Computed values

DFT (r2SCAN) predicts that H1 O5 S1 Tm1 (space group P21/c, monoclinic) has a mean electron effective mass of 0.99 electron masses. r²SCAN+U gives Fr2TlFeO4 (space group I-4) a mean electron effective mass of 0.55 electron masses. r²SCAN+rVV10 predicts that C14H14F3NO2 (space group P-1, triclinic) has a mean electron effective mass of 7.80 electron masses. DFT (r2SCAN) gives B1 Cu1 Hg1 Se4 Zn1 (space group I-4, tetragonal) (uniaxially strained by -1% along [100]) a mean electron effective mass of 0.09 electron masses.